First-principles data

Calculations on Mo3Si5Ge (C2, No. 5) with r2SCAN meta-GGA yield a mean bond length between the Mo site and its 10 nearest neighbours of 2.633 Å. With r²SCAN+U, we obtain for Mn3Al2Si3O12 (Ia-3d) an electron effective mass for density of states calculations of 0.45 m_e, a conduction-band effective DOS at 300 K of 7.7e+18 per cm³, a separation between the lowest conduction band and the next one of the same spin of 0.44 eV, a density of states effective mass of holes of 18 m_e, an effective density of states in the valence band at 300 K of 1.9e+21 per cm³ and an energy separation to the next valence band of the same spin of 0.00 eV.